hexagonal hafnium zirconium oxide (Hf₂ZrO₃) (#189) was studied in r2SCAN, where its magnetic moment equals 0.00 μB per formula unit.

Gd2Co2BC3 (P1) was studied in PBEsol (remark: another spin order may be lower), where its magnetic moment equals 13.69 μB per formula unit.